{"compound": "VZrO4", "space_group": "P2/c", "method": "r2SCAN (on a learned potential's structures, which DFT didn't relax again where its forces were small, with any size correction from that potential's own relaxations)", "interstitial Cu migration barrier along the lowest-energy path [eV]": 0.501}